Calculated properties

With r2SCAN, we obtain for AlIr₂LaY (space group Imm2, orthorhombic) a states at the Fermi level per eV per atom of its element (La 5d) of 0.44, a states at the Fermi level per eV per atom of its element (La 4f) of 0.052, a states at the Fermi level per eV per atom of its element (Y 4d) of 0.52, a states at the Fermi level per eV per atom of its element (Ir 5d) of 0.27 and a states at the Fermi level per eV per atom of its element (Al 3p) of 0.36.
Calculations on BaBe2Si2O7 (space group Pmn21) (at 600 K) with r2SCAN yield a frequency below which heat is carried in 100 nm grains (50%) of 159 cm-1 and a frequency below which heat is carried in 100 nm grains (90%) of 556 cm-1.
Calculations on CrHfNaO₄ (space group Imma, orthorhombic) with HSE06 yield a sizes of the largest moments within atomic spheres (Cr) of 2.51 μB.
Calculations on a 2D form of MoS₂Se₂W (space group Pmc2₁, orthorhombic) (1 layer) with HSE06+BSE yield a binding energy of the lowest direct exciton of 0.502 eV and an energy of the lowest bright exciton of 1.576 eV.